crystal  space group  method  remark  result
VFeP  Pnma, orthorhombic  DFT-r2SCAN  With all its spins parallel, the crystal lies 7.0 meV per spin above this order in r2SCAN, which is far less than in the model. So its spins don't follow the model, and none of these values can be relied on  site-averaged V spin moment m_s in atom-centred spheres 0.66 μB
Ti6MnIn2  P-62m  DFT-r2SCAN  -  site-averaged Mn spin moment m_s in atom-centred spheres 2.32 μB
Ti4CrIr3  P4/mmm, tetragonal  DFT-r2SCAN  -  site-averaged Cr spin moment m_s in atom-centred spheres 0.99 μB
Hf2FeCu  Fm-3m, cubic  DFT-r2SCAN  -  site-averaged Fe spin moment m_s in atom-centred spheres 1.47 μB